Calculated properties

Calculations on tetragonal WK$_{2}$Cl$_{6}$ in I4/mmm with r²SCAN yield a theoretical VBM–CBM gap of 0.24 eV. Calculations on orthorhombic VNbN$_{2}$ in Pmm2 with r²SCAN yield a theoretical VBM–CBM gap of 0.00 eV. With HSE06, we obtain for monoclinic RbC$_{2}$N$_{3}$ in P2$_{1}$/c a theoretical VBM–CBM gap of 4.95 eV. With r²SCAN, we obtain for monoclinic Ta$_{3}$K$_{2}$Cl$_{9}$ in C2/m a theoretical VBM–CBM gap of 1.49 eV. With PBEsol, we obtain for rhombohedral CaBaAsBr in R-3m (on the lattice of BaCaSbBr) a theoretical VBM–CBM gap of 1.94 eV. With HSE06, we obtain for rhombohedral SnPu$_{3}$Rb$_{3}$Se$_{8}$ in R-3m a theoretical VBM–CBM gap of 0.05 eV. With HSE06, we obtain for AlBi2S4I in C2/m a theoretical VBM–CBM gap of 2.27 eV. Calculations on orthorhombic Zn$_{4}$SnSe$_{5}$ in Imm2 with DD-RSH-CAM yield a theoretical VBM–CBM gap of 1.55 eV. With TM, we obtain for BaCoS2O8 in C2/m a theoretical VBM–CBM gap of 1.38 eV. Calculations on trigonal TiSi$_{2}$S$_{6}$ in P-31m with r²SCAN yield a theoretical VBM–CBM gap of 0.00 eV. With HSE06, we obtain for orthorhombic Au$_{2}$O$_{3}$ in Fdd2 a theoretical VBM–CBM gap of 2.52 eV. With r²SCAN+rVV10, we obtain for rhombohedral InTl$_{2}$KCl$_{6}$ in R-3 a theoretical VBM–CBM gap of 4.09 eV. Calculations on orthorhombic BiSn$_{2}$AsSe$_{5}$ in Cmc2$_{1}$ (on the lattice of Sn2BiSbSe5) with HSE06 yield a theoretical VBM–CBM gap of 0.33 eV. With HSE06, we obtain for monoclinic HfNa$_{2}$S$_{3}$ in C2/m a theoretical VBM–CBM gap of 3.01 eV. With HSE06, we obtain for a (010) surface slab of MoW$_{2}$Ta (about 11 Å thick (on the ordered crystal's own axes), with Ti for the outermost Mo) a theoretical VBM–CBM gap of 0.00 eV. Calculations on rhombohedral Ni$_{5}$Ba$_{6}$Se$_{15}$ in R32 with HSE06 (remark: doubtful: a missing or small moment may come from starting with too little spin, or none) yield a theoretical VBM–CBM gap of 0.00 eV. Calculations on triclinic CdRb$_{2}$CsF$_{6}$ in P-1 with r²SCAN yield a theoretical VBM–CBM gap of 0.00 eV. With r²SCAN, we obtain for LaAsO4 in I41/a a theoretical VBM–CBM gap of 4.87 eV. With HSE06, we obtain for monoclinic Ag$_{2}$Te$_{17}$ in C2 a theoretical VBM–CBM gap of 0.81 eV. With HSE06, we obtain for monoclinic Al$_{3}$InPSb$_{3}$ in Pm a theoretical VBM–CBM gap of 0.75 eV. With evGW0@PBEsol, we obtain for MgCdZnSe3 in R3m (on the lattice of MgCdZnS3) a theoretical VBM–CBM gap of 2.66 eV. With LDA, we obtain for orthorhombic W$_{3}$Ti in Immm a theoretical VBM–CBM gap of 0.00 eV. Calculations on monoclinic BiAg$_{5}$O$_{4}$ in P2$_{1}$/c with HSE06 yield a theoretical VBM–CBM gap of 2.56 eV. With PBEsol, we obtain for InN (+2.25% biaxial strain in the (0001) plane, other dimensions held) a theoretical VBM–CBM gap of 0.00 eV. In experiments on unstrained InN (P63mc), the band gap is 0.7 eV (300 K, direct). With HSE06, we obtain for monoclinic BaTeSe in C2 a theoretical VBM–CBM gap of 1.23 eV. Calculations on tetragonal Sr$_{2}$IBrF$_{2}$ in P4mm with r²SCAN+rVV10 yield a theoretical VBM–CBM gap of 5.15 eV. Calculations on orthorhombic W$_{2}$Ta$_{6}$Nb in Immm with r²SCAN yield a theoretical VBM–CBM gap of 0.00 eV. With HSE06, we obtain for Ba2La2O5 in Pnma a theoretical VBM–CBM gap of 3.92 eV. With HSE06, we obtain for orthorhombic Zn$_{2}$Cd$_{2}$BeS$_{5}$ in Imm2 a theoretical VBM–CBM gap of 2.88 eV. Calculations on BaAg2ZrS4 in I222 with r²SCAN+rVV10 yield a theoretical VBM–CBM gap of 1.08 eV. With rVV10, we obtain for alpha-FeP4 in P21/c a theoretical VBM–CBM gap of 0.85 eV. As measured, it has a band gap of 0.32 eV (monoclinic, 300 K, thermal gap, twice the resistivity activation energy, resistivity vs temperature). Calculations on Mg4SeSTe2 in Aem2 with PBEsol yield a theoretical VBM–CBM gap of 2.08 eV.